Calculated properties

Formula, Symmetry, System, Theory, Energy of formation of singly positively charged hydrogen with the Fermi energy at the hydrogen donor level [eV]
Na3B5O8S, P21/c, interstitial H, "derived from HSE06, and from the study of a defect (r²SCAN, against HSE06's band edges)", 1.69